DFT results

Task: estimate the r2SCAN result for LiTlCdO3 (space group C2/m) (remark: without LO-TO splitting).
Answer: highest phonon wavenumber at q = 0 (without LO–TO splitting) 473 cm^-1

Task: estimate the PBEsol result for GaBAs2 (space group P-4m2) (remark: without LO-TO splitting).
Answer: highest phonon wavenumber at q = 0 (without LO–TO splitting) 621 cm^-1

Q: What does PBEsol give for Pb2ZrTiO6 (space group P4mm) (remark: without LO-TO splitting)?
A: The highest phonon wavenumber at q = 0 (without LO–TO splitting) is 764 cm^-1.

Task: estimate the r2SCAN result for Li4Ba3SrF12 (space group Im-3m) (remark: without LO-TO splitting).
Answer: highest phonon wavenumber at q = 0 (without LO–TO splitting) 460 cm^-1

Q: What does PBE give for ZrPtGe (space group F-43m) (remark: without LO-TO splitting)?
A: The highest phonon wavenumber at q = 0 (without LO–TO splitting) is 205 cm^-1.

Task: estimate the PBEsol result for TlBaLaF6 (space group I4mm) (remark: without LO-TO splitting).
Answer: highest phonon wavenumber at q = 0 (without LO–TO splitting) 365 cm^-1

Q: What does PBE give for hexagonal HfB2 (remark: without LO-TO splitting)?
A: The highest phonon wavenumber at q = 0 (without LO–TO splitting) is 801 cm^-1.

Q: What does r2SCAN+rVV10 give for Rb2PdSe2 (space group Immm) (remark: without LO-TO splitting)?
A: The highest phonon wavenumber at q = 0 (without LO–TO splitting) is 232 cm^-1.

Task: estimate the PBEsol result for Al4PAsSb2 (space group Cm) (-1% isotropic strain within the (100) plane) (remark: without LO-TO splitting).
Answer: highest phonon wavenumber at q = 0 (without LO–TO splitting) 411 cm^-1

Q: What does PET-OMat-S (machine-learned potential) give for ScAuGa (space group P63mc) (remark: without LO-TO splitting)?
A: The highest phonon wavenumber at q = 0 (without LO–TO splitting) is 242 cm^-1.

Task: estimate the r2SCAN result for BaNdO(BO3) (space group P-62m) (remark: without LO-TO splitting).
Answer: highest phonon wavenumber at q = 0 (without LO–TO splitting) 1351 cm^-1

Q: What does PET-MAD-S 1.6 (machine-learned potential) give for NbRu2Ir (space group P4/mmm) (remark: without LO-TO splitting)?
A: The highest phonon wavenumber at q = 0 (without LO–TO splitting) is 197 cm^-1.

Task: estimate the CHGNet 0.3.0 (machine-learned potential) result for B2 AuZn (space group Pm-3m) (at 10 GPa) (remark: without LO-TO splitting).
Answer: highest phonon wavenumber at q = 0 (without LO–TO splitting) 126 cm^-1

Q: What does PBEsol give for Ca3NSb (space group Pm-3m) (remark: without LO-TO splitting)?
A: The highest phonon wavenumber at q = 0 (without LO–TO splitting) is 320 cm^-1.

Task: estimate the PBE result for LuAg2 (space group I4/mmm) (remark: without LO-TO splitting).
Answer: highest phonon wavenumber at q = 0 (without LO–TO splitting) 132 cm^-1

Q: What does r2SCAN give for OsAsP (space group Pmn21) (remark: without LO-TO splitting)?
A: The highest phonon wavenumber at q = 0 (without LO–TO splitting) is 476 cm^-1.